Calculated properties

Crystal; Space group; Method; Result
Sr4Al6WO16; I-43m; r2SCAN meta-GGA; "highest frozen-ion linear electro-optic coefficient 0.15 pm/V; RI 1.614"
Ba4Zr3TiO12; I4mm; r2SCAN meta-GGA; highest frozen-ion linear electro-optic coefficient 0.42 pm/V